DFT results

Mo$_{3}$Hf$_{2}$B$_{4}$ (space group Pnma, #62); r²SCAN; closest B–B contact distance: 1.89 Å; minimum molybdenum–boron bond distance d$_{min}$: 2.28 Å; minimum hafnium–boron bond distance d$_{min}$: 2.46 Å